Calculated properties

Compound & Symmetry & Theory & Alloy formation enthalpy from the R-3m parent compounds VSe₂ and VS₂ [meV per atom] & Polycrystalline Poisson's ratio ν (Hill average) \\
\hline
ordered VSe₁.₂₅S₀.₇₅ & Cm & rVV10 & -3.260 & 0.282 \\